First-principles data

With r2SCAN, we obtain for Mg₂PtCd [Fm3̄m, #225] a cell volume V of 279.5 Å³ and a number of atoms in the cell of 16.
Calculations on YMn2Pd8 [C2/m] with r2SCAN yield a conventional cell volume of 347.6 Å³, a number of atoms in the cell of 22 and a volume per atom of 15.80 Å³.
With PBEsol, we obtain for GeSiCSn [R3m] a unit cell volume (hexagonal axes, Z = 3) of 221.3 Å³.
With rev-vdW-DF2, we obtain for GaSiTe [R3̄m, #166] a cell volume V (hexagonal axes) of 484.9 Å³, a number of formula units Z of 6 and a volume per atom of 26.94 Å³.
With PBEsol+D3, we obtain for ZnBi₂Te [R3m, #160] a unit-cell volume (hexagonal axes) of 383.3 Å³ and a number of formula units Z of 3.
With r2SCAN, we obtain for Ga₂Al [C2/m, #12] a unit cell volume of 102.4 Å³ and a number of atoms in the cell of 6.
With r2SCAN+rVV10, we obtain for SmSbTe [P4/nmm, #129] a cell volume V (6 atoms) of 173.0 Å³ and a volume per atom of 28.84 Å³.
With r2SCAN, we obtain for Gd₂ReRu₃ [P6₃/mmc, #194] a cell volume V (12 atoms) of 216.4 Å³ and a volume per atom of 18.03 Å³.
With PBE, we obtain for orthorhombic Ag₂SO₄ a unit cell volume of 819.2 Å³ and a number of atoms in the cell of 56.
Calculations on MoNiIrSi₂ [Pmc2₁, #26] with r2SCAN yield a cell volume of 137.1 Å³ and a number of atoms in the cell of 10.
Calculations on GeTe₂ [Pbcn, #60] with HSE12+SOC yield a volume of the unit cell (12 atoms) of 369.9 Å³.
Calculations on CsH₂PO₄ [Fdd2, #43] with HSE06 yield a unit cell volume of 965.6 Å³, a number of atoms in the cell of 64 and a volume per atom of 15.09 Å³.
Calculations on AuCuSn₂ [Imm2, #44] with MACE-MPA-0 (machine-learned potential) yield a volume of the unit cell (Z = 4) of 347.3 Å³ and a volume per atom of 21.71 Å³.
With SevenNet-0+D3(BJ) (machine-learned potential), we obtain for Ga₂TaNbO₈ [P2, #3] a volume of the unit cell of 129.6 Å³, a number of atoms in the cell of 12 and a volume per atom of 10.80 Å³.
With MS2, we obtain for antifluorite Na₂Se a volume of the unit cell (Z = 4) of 309.4 Å³.
With HSE06, we obtain for Sr₂CdMoO₆ [I4/m, #87] a unit cell volume (Z = 2) of 270.2 Å³.
Calculations on Ga₅P₂As₃ [I4̄m2, #119] with GFN1-xTB (tight binding) yield a unit cell volume of 467.2 Å³, a number of atoms in the cell of 20 and a volume per atom of 23.36 Å³.
Calculations on Na₂PtH₆ [Fm3̄m, #225] with r2SCAN yield a cell volume V (36 atoms) of 383.4 Å³ and a volume per atom of 10.65 Å³.
With PBEsol, we obtain for SrNiMnZn [R3m] a cell volume V (hexagonal axes) of 243.8 Å³, a number of atoms in the cell of 12 and a volume per atom of 20.32 Å³.
Calculations on SnGe₃ [P3m1, #156] with PET-OMAD-S (machine-learned potential) yield a unit cell volume of 102.6 Å³ and a number of atoms in the cell of 4.
With MACE-MPA-0 (machine-learned potential), we obtain for AgIn₂AsS₄ [Pmn2₁, #31] (remark: doubtful: it relaxed to a cell whose proportions differ from the given one's by over 8%) a conventional cell volume of 379.9 Å³ and a number of atoms in the cell of 16.
Calculations on FeCoNi₄ [Pmm2, #25] with BEEF-vdW yield a volume of the unit cell (Z = 1) of 67.11 Å³.
With vdW-DF3-opt2, we obtain for TaAs [P6̄m2, #187] a unit cell volume (Z = 1) of 34.50 Å³ and a volume per atom of 17.25 Å³.
With HISS, we obtain for CdPb₃Se₃Te [R3m, #160] a conventional cell volume (hexagonal axes) of 778.6 Å³ and a number of formula units Z of 3.
Calculations on Al3PAsSb [Imm2] with PBE yield a cell volume of 295.6 Å³ and a number of formula units Z of 2.
With PBEsol, we obtain for Y₂AlBN₄ [Pm, #6] a unit cell volume of 88.86 Å³ and a number of atoms in the cell of 8.
Calculations on Ca₂YInSe₅ [Cmc2₁, #36] with PBEsol yield a conventional cell volume (36 atoms) of 902.3 Å³ and a volume per atom of 25.06 Å³.
Calculations on LaHfAs [P4/nmm] with HSEsol yield a unit cell volume of 142.4 Å³ and a number of formula units Z of 2.
With PBEsol, we obtain for Ca2CuBi [Immm] a unit-cell volume of 204.8 Å³, a number of formula units Z of 2 and a volume per atom of 25.60 Å³.
With r2SCAN+U, we obtain for Na₃Cu₃O₄ [C2/m, #12] a cell volume V (20 atoms) of 242.0 Å³.
Calculations on KNaPb2 [R-3m] with r2SCAN+rVV10 yield a unit cell volume (hexagonal axes) of 417.6 Å³ and a number of atoms in the cell of 12.
With r2SCAN+rVV10, we obtain for TaCr₂ [Fd3̄m, #227] a volume of the conventional unit cell of 325.2 Å³ and a number of atoms in the cell of 24.